Computed values

r²SCAN run on CoNiSi4 (P4/mmm), (201) surface, no spin finished: γ_surf = 1.72 J/m²
HSEsol run on CeSiO4 (I41/amd), (110) surface, 9.9 Å film finished: valence band maximum below the vacuum level = 8.52 eV
r2SCAN+rVV10 run on H2CuFe2As2O10 (P-1), neutral O vacancy (next to 1 As and 1 Fe), 34-atom cell, from the pure elements (remark: not the ground state; doubtful: it includes the strain energy of another functional's geometry) finished: E_f = 2.62 eV
r2SCAN+U run on ScCoF5 (No. 15) finished: Co 3d orbital occupancy per atom = 7.1, centre of gravity of the occupied Co 3d states with respect to the top of the valence band = -2.17 eV, Sc 3d orbital occupancy per atom = 1.0, centre of gravity of the occupied Sc 3d states with respect to the top of the valence band = -4.44 eV, F 2p orbital occupancy per atom = 5.6, centre of gravity of the occupied F 2p states with respect to the top of the valence band = -3.69 eV
r²SCAN run on Zn2Mg2Ba (No. 139) finished: DOS at E_F = 0.69 per eV per atom
HSE run on Pt5Ni (Cmmm) finished: near-Fermi-level density of states (DOS, window half-width ≈ 0.2 eV) = 0.588 states/eV per atom, spin polarization near the Fermi level = 7.86 %, highest spin moment of any atom = 1.428 μ_B
r²SCAN run on Al2BaGe2 (No. 139) (remark: metallic, and in good metals electrons carry most of the heat) finished: electronic thermal conductivity from the Wiedemann–Franz law at room temperature = 8.7 W/m-K, bulk modulus divided by modulus of rigidity = 2.16, longitudinal sound velocity v_L = 4.20 km s⁻¹, S-wave velocity V_S = 2.25 km s⁻¹, mean acoustic wave velocity = 2.51 km s⁻¹, Debye temperature T_D = 260 K, minimum lattice thermal conductivity = 0.58 W/m-K
r²SCAN run on Pt2Ir6B8IBr2 (No. 2), (001) surface plane finished: γ_surf = 0.02 J/m²
r²SCAN run on Sn2Zn2ScY (No. 194), (0001) surface plane, a half-occupied layer of Y termination above Sn finished: γ_surf = 1.28 J/m²
r2SCAN with the coupling to phonons run on Sc3SbSe2 (No. 15) finished: r2SCAN Sommerfeld coefficient = 11.00 mJ/(mol K²)
r2SCAN with HSE06 band edges run on rock-salt SrO (Fm-3m), F on O's site, in the growth that favours it most (remark: further charges may be stable) finished: formation energy E_f of the defect with charge +1 for a Fermi level at the top of the valence band = -3.57 eV, formation energy E_f of the defect with charge 0 for a Fermi level at the top of the valence band = 1.21 eV
r²SCAN run on Co4NbB2 (No. 65) finished: 44 component of the elastic stiffness tensor in Voigt notation = 174 GPa, 55 component of the elastic stiffness tensor in Voigt notation = 215 GPa, 66 component of the elastic stiffness tensor in Voigt notation = 184 GPa
r2SCAN+U run on γ-WFe2O6 finished: magnetization M = 0.00 μB/atom
HSE run on TiCr2Te4 (No. 12) finished: calculated band gap in one spin channel = 0.85 eV
r2SCAN + spin-orbit coupling run on FeZr2 (No. 12) finished: orbital magnetic moment of iron with spins along the b axis = 0.031 μ_B
r²SCAN run on Al12Mn7 (No. 2) (remark: metallic, and in good metals electrons carry most of the heat) finished: bulk modulus divided by modulus of rigidity = 1.23, longitudinal sound velocity v_L = 6.85 km s⁻¹, S-wave velocity V_S = 4.28 km s⁻¹, mean acoustic wave velocity = 4.72 km s⁻¹, Debye temperature T_D = 575 K, minimum lattice thermal conductivity = 1.4 W/m-K
r²SCAN run on Al2Cu4ZrSr (No. 187) finished: product of resistivity and electron mean free path along the least favourable axis = 61.7 ×10⁻¹⁶ Ω m², current spin polarisation P = -7 %
r²SCAN run on NiAu3Zn (Cmcm) finished: Re(ε) at 633 nm = -6.3, imaginary relative permittivity (2nk) at 633 nm = 17
r²SCAN run on Ti3O3N2 (No. 8), evaluated at temperature T = 300 K finished: phononic part of the thermal conductivity = 9.5 W/m-K, κ_L (isotopically pure) = 9.6 W/m-K, κ_L at 100 nm grain size = 5.7 W/m-K, phononic thermal diffusivity = 3.6 mm²/s, constant-volume volumetric heat capacity ρc_v = 2.63 MJ/(m³ K), specific-heat-weighted anharmonic phonon linewidth in percent of frequency = 2.8
HSE06 + spin-orbit coupling run on Rh3ZrB (No. 221) finished: ratio of electrical conductivity to relaxation time at room temperature without doping = 17 ×10¹⁸ per Ω m s, ratio of electrical conductivity to relaxation time at 600 K without doping = 18 ×10¹⁸ per Ω m s, ratio of electrical conductivity to relaxation time at 900 K without doping = 20 ×10¹⁸ per Ω m s
r2SCAN with HSE06 band edges run on trinickel silicide/silicon(110), with segregated Te (remark: this method failed its lab check) finished: n-SBH = 0.42 eV, p-SBH = 0.70 eV
r2SCAN+rVV10 run on Mg2Fr2S3 (No. 12) finished: S 3p orbital occupancy per atom = 5.4, centre of gravity of the occupied S 3p states with respect to the top of the valence band = -1.59 eV
r²SCAN run on Tb4RhIn (F-43m) finished: Re(ε) at 633 nm = 4.3, imaginary relative permittivity (2nk) at 633 nm = 15
HSE run on PbZrO3 (lead zirconate) (No. 38) finished: magnetization M = 0.00 μB/atom